Calculated properties

* ScAsTe [P4/nmm, No. 129]: DFT-r2SCAN net moment 0.00 μB per formula unit
* Rb5CuAs2 [P63/mmc]: r²SCAN+rVV10 net moment 0.00 μB per formula unit
* YScFe4 [F-43m, No. 216]: DFT-PBE net moment 5.82 μB per formula unit
* Ba2NdN2 [R-3m, No. 166]: r²SCAN+rVV10 (remark: 4f moments left out) net moment 0.00 μB per formula unit